With r²SCAN, we obtain for Pt₃Zn₂Al [P3̄m1] an abs(C_Q) for Al of 1.79 MHz and a highest nuclear quadrupole resonance frequency of aluminum of 0.537 MHz.

Calculations on ZrMnFeP₂ [I4̄m2] with r²SCAN yield an abs(C_Q) for Mn of 12.8 MHz, a highest nuclear quadrupole resonance frequency of manganese of 3.85 MHz, a V_zz(Fe) of 1.03 ×10²¹ V/m², an asymmetry parameter of the electric field gradient at Fe of 0.00, a V_zz(P) of 4.73 ×10²¹ V/m² and an asymmetry parameter of the electric field gradient at P of 0.32.

Calculations on KLa(NH2)4 [C2/c] with r²SCAN yield an abs(C_Q) for La of 24.6 MHz and a highest nuclear quadrupole resonance frequency of lanthanum of 4.97 MHz.

Calculations on MoNiIr [P2₁/m] with r²SCAN yield an abs(C_Q) for Ni of 8.27 MHz and a highest nuclear quadrupole resonance frequency of nickel of 4.15 MHz.

Calculations on double perovskite Sr₂LuBiO₆ with r²SCAN yield an abs(C_Q) for Lu of 219 MHz, a highest nuclear quadrupole resonance frequency of lutetium of 45.8 MHz, a V_zz(Bi) of 3.14 ×10²¹ V/m², an asymmetry parameter of the electric field gradient at Bi of 0.81, an abs(C_Q) for Bi of 32.0 MHz and a highest nuclear quadrupole resonance frequency of bismuth of 5.04 MHz.

Calculations on HfCrSi [P4/nmm] with r²SCAN yield an abs(C_Q) for Cr of 2.95 MHz, a highest nuclear quadrupole resonance frequency of chromium of 1.48 MHz, a V_zz(Si) of 0.28 ×10²¹ V/m² and an asymmetry parameter of the electric field gradient at Si of 0.00.

Calculations on NiPdPtAu [P4mm] with r²SCAN yield an abs(C_Q) for Pd of 3.64 MHz and a highest nuclear quadrupole resonance frequency of palladium of 1.09 MHz.

Calculations on Ti₅Ge₃N [P6₃/mcm] with r²SCAN yield an abs(C_Q) for N of 0.647 MHz and a highest nuclear quadrupole resonance frequency of nitrogen of 0.485 MHz.

With r²SCAN, we obtain for Ba2Ag4InGe3 [P-4m2] an abs(C_Q) for In of 165 MHz and a highest nuclear quadrupole resonance frequency of indium of 27.5 MHz.

With r²SCAN, we obtain for η-carbide-type Ti₃Zn₃O an abs(C_Q) for O of 0.032 MHz and a highest nuclear quadrupole resonance frequency of oxygen of 0.010 MHz.

Calculations on Sc₂HfGe₂ [P4/mbm] with r²SCAN yield an abs(C_Q) for Hf of 1010 MHz, a highest nuclear quadrupole resonance frequency of hafnium of 216 MHz, a V_zz(Ge) of 8.16 ×10²¹ V/m², an asymmetry parameter of the electric field gradient at Ge of 0.70, an abs(C_Q) for Ge of 38.7 MHz and a highest nuclear quadrupole resonance frequency of germanium of 6.18 MHz.

Calculations on PdAu₆Al₂ [C2/m] with r²SCAN yield an abs(C_Q) for Al of 2.28 MHz and a highest nuclear quadrupole resonance frequency of aluminum of 0.627 MHz.